At the hybrid DFT (HSE06) level, Bi12GeO20 (space group I-4) shows a conventional cell volume of 1094 Å³ and a number of atoms in the cell of 66.
According to r2SCAN+SOC, MgCu4Zn2Ga (space group P4/mmm) has a unit cell volume of 105.2 Å³ and a number of formula units Z of 1.
According to r2SCAN+rVV10, C24H24O18Yb2 (space group P-1) has a unit cell volume (Z = 1) of 660.3 Å³.
According to GFN1-xTB (tight binding), Pt8SeS7 (space group P1) has a unit cell volume of 288.3 Å³ and a number of atoms in the cell of 16.
According to vdW-DF-cx, CoSn (space group Pm-3m) has a conventional cell volume (Z = 1) of 30.10 Å³.
According to r2SCAN+D3(BJ), Ca2Ti2SnSiO10 (space group C2) has a unit cell volume of 391.5 Å³ and a number of formula units Z of 2.
At the DFT (LDA) level, CdGePAs (space group I212121) shows a unit-cell volume of 371.5 Å³, a number of atoms in the cell of 16 and a volume per atom of 23.22 Å³.
According to r2SCAN+U, WO2 (space group P63/mmc) has a unit cell volume of 72.06 Å³, a number of atoms in the cell of 6 and a volume per atom of 12.01 Å³.
At the hybrid DFT (HSE06) level, Sr4TeSe3 (space group Imma) shows a unit cell volume of 1042 Å³ and a number of formula units Z of 4.
According to PET-MAD-S 1.6 (machine-learned potential), Ca2AgAs (space group Fm-3m) has a cell volume V of 384.9 Å³, a number of formula units Z of 4 and a volume per atom of 24.05 Å³.
According to DFT (r2SCAN), Y2Cu5Be2Al3 (space group P2/m) has a volume of the conventional unit cell (12 atoms) of 177.8 Å³ and a volume per atom of 14.82 Å³.
At the r2SCAN+rVV10 level, RuW17S36 (space group Amm2) shows a cell volume of 1958 Å³ and a number of formula units Z of 2.
At the DFT (r2SCAN) level, Pu2O2S (space group P-3m1) shows a volume of the conventional unit cell of 88.64 Å³ and a number of atoms in the cell of 5.
At the DFT (r2SCAN) level, Pb3SnS4 (space group Pmn21) shows a unit cell volume (16 atoms) of 426.5 Å³.
According to DFT-PBEsol, Cs2PtSb2 (space group Cmcm) has a unit-cell volume (Z = 4) of 760.3 Å³.
At the MACE-MPA-0 (machine-learned potential) level, HfZr2TiO8 (space group P2) shows a unit cell volume (12 atoms) of 168.0 Å³.
At the DFT (r2SCAN) level, ZrIr (space group Pnma) shows a volume of the conventional unit cell of 146.9 Å³ and a number of atoms in the cell of 8.
At the MACE-MPA-0 (machine-learned potential) level, MnPt3 (space group P4/mmm) (remark: not the ground state) shows a volume of the unit cell (4 atoms) of 60.66 Å³.
According to RPBE, Ruddlesden–Popper Sr3Ti2O7 (space group I4/mmm) has a cell volume of 325.9 Å³ and a number of atoms in the cell of 24.
According to DFT (LDA), Sc3InN4 (space group Pm-3m) has a volume of the conventional unit cell of 89.85 Å³ and a number of formula units Z of 1.
According to AFQMC, cubic CdF2 has a volume of the unit cell (12 atoms) of 155.4 Å³ and a volume per atom of 12.95 Å³.
At the hybrid DFT (HSE06) level, polar orthorhombic ZrO2 shows a cell volume (Z = 4) of 135.6 Å³.
According to SCAN, cubic BaSnO3 (space group Pm-3m) has a unit-cell volume of 71.03 Å³ and a number of formula units Z of 1.
At the DFT (r2SCAN) level, MgZrZn10 (space group Pmmm) shows a conventional cell volume (12 atoms) of 187.2 Å³.